First-principles data

Calculations on BaYAgO3 (P21/m) with r²SCAN yield a ratio of bulk modulus to shear modulus of 4.39, a P-wave velocity VP of 4.56 km s⁻¹, a transverse sound velocity of 1.91 km s⁻¹, an average sound speed v_avg of 2.16 km s⁻¹, a T_Debye of 243 K and a theoretical minimum κL of 0.66 W/mK. Calculations on C₂₆H₂₄N₂NiO₂S₄ (#2) with r2SCAN+rVV10 yield a ratio of bulk modulus to shear modulus of 2.40, a P-wave velocity VP of 3.45 km s⁻¹, a transverse sound velocity of 1.78 km s⁻¹, an average sound speed v_avg of 2.00 km s⁻¹, a T_Debye of 275 K and a theoretical minimum κL of 0.83 W/mK.